Computed values

Calculations on CuCl [F-43m] (on the lattice of CuBr) with r2SCAN meta-GGA yield a CBM effective mass of 0.27 m_0. Experiment gives unstrained CuCl (γ, F-43m) an electron mass of 0.415 m_e.

Calculations on LiPN2 [I-42d] with PBEsol+D3 yield a CBM effective mass of 0.44 m_0.

With r2SCAN+rVV10, we obtain for RhSeCl [P63mc] a CBM effective mass of 1.02 m_0.

Calculations on tetragonal Ca2ZnN2 [#139] ((001)-plane biaxial strain: +1.6%, cell clamped out of plane) with GGA-PBEsol yield a CBM effective mass of 1.28 m_0.

Calculations on tetragonal AlTaO4 [#115] (under 12 GPa) with r2SCAN meta-GGA (remark: doubtful) yield a CBM effective mass of 0.88 m_0.

With r2SCAN meta-GGA, we obtain for sphalerite (ZnS) a CBM effective mass of 0.19 m_0. As measured, it has an electron mass of 0.34 m_e (cubic).

With GGA-PBE, we obtain for zincblende GaP [#216] (-0.75% (001) biaxial strain) a CBM effective mass of 0.32 m_0. Experiment gives GaP (F-43m) an electron mass of 0.25 m_e (n-type, cyclotron mass, B along [100], pulsed-field cyclotron resonance).

With r2SCAN meta-GGA, we obtain for PbCl2-type ThS2 [Pnma] a CBM effective mass of 0.76 m_0.

Calculations on Cs2AgAlF6 [Fm-3m] with GGA-PBE yield a CBM effective mass of 0.54 m_0.

Calculations on trigonal ScInYN3 [#156] with GGA-PBEsol yield a CBM effective mass of 0.46 m_0.

Calculations on orthorhombic In2AlN3 [#44] (using the Ga2AlN3 cell parameters) with DFT-LDA yield a CBM effective mass of 0.21 m_0.

With GGA-PBEsol, we obtain for delafossite LaCuO2 [#166] a CBM effective mass of 0.74 m_0.

With DFT-LDA, we obtain for orthorhombic MgPbZnS3 [#44] a CBM effective mass of 0.32 m_0.

With GGA-PBEsol, we obtain for tetragonal AlB2N3 [#119] (-0.5% (100) biaxial strain) a CBM effective mass of 0.42 m_0.

Calculations on tetragonal ScAlN2 [#123] (uniaxial strain ε = +1.2% along [110]) with DFT-LDA yield a CBM effective mass of 0.19 m_0.

With r2SCAN meta-GGA, we obtain for rhombohedral MgCN2 [#166] (+1.2% (0001) biaxial strain) a CBM effective mass of 0.94 m_0.

With GGA-PBE, we obtain for orthorhombic Ba2ZrTiO6 [#25] ((001)-plane biaxial strain: -3%, cell clamped out of plane) (remark: doubtful) a CBM effective mass of 0.86 m_0.

Calculations on zincblende CdTe (+1% (001) biaxial strain) with PW91 yield a CBM effective mass of 0.06 m_0. Experiment gives unstrained CdTe (cubic, F-43m) an electron mass of 0.096 m_e.

Calculations on trigonal AlBP2 [#156] (-1% (11-20) biaxial strain) with GGA-PBE yield a CBM effective mass of 0.29 m_0.

With r2SCAN meta-GGA, we obtain for a two-dimensional crystal of SiP (biaxially strained in plane by +2%) a CBM effective mass of 0.28 m_0.

Calculations on cubic In3BP4 [#215] with DFT-LDA yield a CBM effective mass of 0.28 m_0.

Calculations on GeSi2O6 [C222] (+0.5% uniaxial strain along [001]) with r2SCAN meta-GGA yield a CBM effective mass of 0.54 m_0.

With GGA-PBE, we obtain for orthorhombic Ge2InNbO6 [#38] a CBM effective mass of 0.83 m_0.

Calculations on HfSn3O8 [P-42m] (at 4 GPa) with r2SCAN meta-GGA yield a CBM effective mass of 0.26 m_0.